tetragonal NbO4Si in I41/amd
functional: r2SCAN
cell volume V (Z = 4): 256.3 Å³